DFT results

HfPt₃Zn₂ (No. 164) was studied in r2SCAN, where its Hf quadrupolar asymmetry parameter ηQ equals 0.00.